DFT results

Task: estimate the r2SCAN+rVV10 with HSE06 band edges result for interstitial hydrogen (H_i) in monoclinic barium disulfide (#15).
Answer: unpaired electron count at charge +1 0.00, unpaired electron count at charge 0 1 and unpaired electron count at charge -1 0.00

Task: estimate the r2SCAN with HSE06 band edges result for the Al2O3/TcTi interface (remark: a learned potential made the glass; doubtful).
Answer: hole barrier height 4.36 eV

Q: What does r2SCAN with HSE06 band edges give for a zinc vacancy (V_Zn) in rhombohedral ZnAl10O16 (#160)?
A: The E(1−/2−) - E_VBM is 2.67 eV and the E_CBM - E(1−/2−) is 3.73 eV.

Task: estimate the r2SCAN+SOC result for a (110)-oriented cubic MgYPt2 surface (#225) (t_film = 7.0 Å).
Answer: vacuum work function 3.7 eV

Task: estimate the DFT-r2SCAN result for orthorhombic Sr6Ag5Ga (#71).
Answer: unscreened intraband plasma energy 3.93 eV, smallest principal Drude plasma energy ħω_p 3.43 eV, lowest plasmon energy 7.12 eV, localised surface plasmon Q factor (−ε_1/ε_2) for 633 nm light 0.24, solar absorptance of an opaque sample 37 % and visible transmittance T_vis at a film thickness of 10 nm 46 %

Q: What does DFT-r2SCAN give for Fe2RuGa (P4/mmm)?
A: The occupation n_4p per Ga atom is 2.5 and the band center ε_4p − E_F of occupied Ga states is -3.94 eV.

Task: estimate the DFT-r2SCAN result for tetragonal LaPdGa5 (#123).
Answer: bandwidth of hyperbolic dispersion 0.00 eV and average interband ε₂ between 800 and 2500 nm 35

Q: What does DFT-HSE06 give for a lutetium–magnesium defect pair (Lu_Hf–Mg_Hf) in baddeleyite-type hafnium oxide (remark: the host may rearrange around Lu_Hf–Mg_Hf(0))?
A: The E_bind (> 0 is attractive) for neutral defects is 0.83 eV.